Computed values

When HfZrGe4 in Amm2 is calculated with r2SCAN, the average QTAIM atomic volume of Hf is 14.3 Å^3, the average QTAIM atomic volume of Zr is 14.4 Å^3 and the average QTAIM atomic volume of Ge is 19.9 Å^3.
When Na3PS4 in I-43m is calculated with r2SCAN (remark: signs depend on the cell's orientation), the second-harmonic generation coefficient d14 is 9.91 pm/V.
When K2Na5 in C2/c is calculated with r2SCAN, the mean atomic volume is 47.5 Å3/atom.
When NiNb2O6 in P-1 is calculated with r2SCAN+U, the degree of elongation of the equilibrium particle shape is 1.13, the flatness of the Wulff polyhedron is 1.1, the fractional area of the dominant set of symmetry-equivalent faces on the Wulff polyhedron is 15 %, the average surface energy γ_avg of the Wulff particle is 0.86 J/m^2, the formation energy ΔE_f for a 5 nm crystallite is -2.485 eV atom⁻¹ and the sphericity of the Wulff shape is 0.93.
We ran SevenNet-0 (machine-learned potential) on Ni5Al2 in R-3m and found that its stiffness matrix element C11 is 285.5 GPa, its stiffness matrix element C12 is 134.4 GPa, its stiffness matrix element C13 is 95.39 GPa, its stiffness matrix element C33 is 334.1 GPa and its stiffness matrix element C44 is 40.24 GPa.
When In_Ge at the GeO2/Ge(001) heterointerface (impurity sheet density 1.55×10¹⁴ cm⁻²) is calculated with r2SCAN (remark: a nearly equal site gives another shift; energies inside the insulator are largely the cost of charging the slab; a lone dopant may differ; an idealized interface; this method failed its lab check), the E(Ge site, interior of Ge) − E(main interface site) is 0.17 eV, the relative energy ΔE (Ge site, Ge atomic layer 6, main interface site = 0) is 0.10 eV, the energy for Ge-site substitution in the third atomic layer of Ge with respect to the main interfacial site is 0.05 eV, the site energy when replacing a host atom in the second germanium atomic layer, with the main interface site taken as zero is 0.00 eV, the site energy w.r.t. the main interface site (substitutional, 1st Ge atomic layer) is 0.03 eV and the interstitial site energy in the bulk-like region of GeO2, referenced to the main interfacial site is 0.28 eV.
When the (011) surface plane of La2Ru in Pnma is calculated with r2SCAN, the E_surf is 0.80 J/m^2.
We ran r2SCAN on Sc4ZrAg3 in P4/mmm and found that its enthalpy of formation is -0.18 eV atom⁻¹.
We ran r2SCAN on Sc12Ni6Bi in Im-3 and found that its unscreened intraband plasma energy is 1.73 eV, its lowest plasmon energy ħω_pl is 13.58 eV, its solar absorptance of an opaque sample is 45 %, its visible light transmittance of a 10 nm film is 23 % and its average imaginary part of the interband relative permittivity (800–2500 nm) is 36.
We ran r2SCAN on HfTiRh in I4mm and found that its real relative permittivity (n² − k²) at 633 nm is 4.5 and its imaginary part of the dielectric function at 633 nm is 30.
We ran r2SCAN on the (10-10) surface plane of PtZn3 in P63/mmc and found that its work function is 4.47 eV.
We ran PBEsol+SOC on Na2LiRhCl6 in R3 and found that its computed band-gap energy is 1.88 eV.
When HfS2 in R-3m is calculated with r2SCAN + SOC (remark: The undoped crystal's own electrons and holes change the coefficient by 10 μV/K or more up to 10¹⁸ per cm³ at 900 K, and the second set's often at heavier doping and lower temperature too. Those values hang on the gap, and on giving electrons and holes the same relaxation time. r2SCAN usually makes a gap too narrow. HSE06 gives these bands a gap of 1.80 eV), the 600 K conductivity-to-relaxation-time ratio (undoped) is 5.5e-05 ×10¹⁸ per Ω m s and the 900 K conductivity-to-relaxation-time ratio (undoped) is 0.0064 ×10¹⁸ per Ω m s.
We ran r2SCAN+rVV10 on NiCoP2S6 in C2 and found that its exfoliation energy (E_exf) is 18.3 meV/Å², its per-atom exfoliation energy is 54 meV per atom, its depth of the monolayer valence band maximum below the vacuum level is 6.12 eV and its monolayer electron affinity is 4.99 eV.
When the (10-1) surface of Pb6S5 in C2/m (ending in Pb6S5 over Pb6S5) is calculated with r2SCAN+rVV10, the work function is 3.62 eV.
We ran r2SCAN on MnAlB in Cmcm and found that its maximum local magnetic moment is 2.37 Bohr magnetons, its μ_0M_s is 0.00 T, its absolute value of the spin polarization at E_F is 0.00 % and its energy of the lowest non-ferromagnetic order relative to the ferromagnetic state is -97 meV per magnetic atom.
We ran MACE-MPA-0+D3(BJ) (machine-learned potential) on GaTaO4 in F-43m and found that its mean atomic volume is 25.5 Å3/atom.
When electrons in the conduction band of benitoite (BaTiSi3O9) is calculated with r2SCAN + SOC (remark: The electrons are so heavy that they may hop rather than move in bands, which the calculation assumes), the Seebeck coefficient (1e+18 cm⁻³ doping, 600 K) is -858 μV K⁻¹, the Seebeck coefficient (1e+19 cm⁻³ doping, 600 K) is -660 μV K⁻¹, the Seebeck coefficient (1e+20 cm⁻³ doping, 600 K) is -461 μV K⁻¹ and the Seebeck coefficient (1e+21 cm⁻³ doping, 600 K) is -261 μV K⁻¹.
When Sc3Au2 in P4/mbm is calculated with r2SCAN, the reflectance at 450 nm is 35 %, the reflectance at 550 nm is 52 %, the reflectance at 633 nm is 61 % and the reflectance at 650 nm is 62 %.
When I-42d CuAlSe2(110) on P-4m2 AlGaAs2(100) [zincblende (110)] is calculated with r2SCAN+rVV10, the W_sep is 1.53 J/m^2, the closest approach of atoms across the junction is 2.34 Å and the dipole at the interface is 0.09 eV.
We ran r2SCAN+rVV10 on Li2Pt(OH)6 in P-3 and found that its avg. Bader charge (Li) is 0.91 e, its avg. Bader charge (Pt) is 1.64 e, its avg. Bader charge (O) is -1.17 e and its avg. Bader charge (H) is 0.60 e.
When AlSbO4 in Cmm2 is calculated with HSE06, the enthalpy of formation is -2.12 eV atom⁻¹.
We ran HSE06 on Li2Ta2SeTe3 in P3m1 (at 4 GPa) and found that its computed band-gap energy is 0.93 eV.
When CaCsSCl in R3m is calculated with optPBE-vdW, the lowest optical-branch frequency at the BZ center (negative for an imaginary mode) is 71.62 cm^-1.
When La6MgTe8 in Fm-3m is calculated with r2SCAN+rVV10, the lanthanum 5d occupation number per atom is 2.1, the lanthanum 4f occupation number per atom is 0.2, the occupied La 4f band centre relative to E_F is -2.36 eV, the tellurium 5s occupation number per atom is 1.6, the occupied Te 5s band centre relative to E_F is -11.87 eV and the tellurium 5p occupation number per atom is 4.5.
We ran PBEsol+DMFT on VCr2CoRh4 in I4/mmm (P = 1.5 GPa) and found that its largest persistent d-electron local moment in the paramagnet is 1.405 Bohr magnetons, its maximum short-time (τ = 0) d-shell moment is 2.491 Bohr magnetons and its quasi-particle mass in units of the bare band mass is 2.075.
When Heusler FeCo2In in Fm-3m is calculated with HSE06, the net magnetic moment μ is 1.69 Bohr magnetons per atom.
When Al31.1Hf4.8Sr4O60.2 glass is calculated with r2SCAN+rVV10 (remark: a learned potential made the glass), the ε_∞ is 2.96 and the static dielectric constant is 9.45.
When Sr6CoRu2O12 in C2/m (at 600 kelvin) is calculated with r2SCAN+U, the median free path ℓ of the phonons that carry heat is 11 nm, the median group velocity of heat-carrying phonons is 3.1 km s⁻¹ and the median phonon lifetime (heat-carrying modes) is 3.5 ps.
We ran r2SCAN on SrBiRhO6 in P-31c and found that its shortest Rh–O distance is 1.95 Å, its shortest Bi–O distance is 2.13 Å and its shortest Sr–O distance is 2.53 Å.
When Br on Se's site in Si2Se in Cmcm is calculated with r2SCAN+rVV10 with HSE06 band edges, the number of unpaired electrons (q = +1) is 0.00 and the number of unpaired electrons (q = 0) is 1.
We ran HSE06 + SOC on the junction between Ga0.3125In0.6875As and In0.625Al0.1875Ga0.1875As on a (001) In0.375Al0.625As substrate and found that its conduction band offset of In0.625Al0.1875Ga0.1875As with respect to Ga0.3125In0.6875As is 0.244 eV, its valence band offset of Ga0.3125In0.6875As with respect to In0.625Al0.1875Ga0.1875As is 0.138 eV, its computed band gap E_g of Ga0.3125In0.6875As is 0.493 eV and its computed band gap E_g of In0.625Al0.1875Ga0.1875As is 0.876 eV.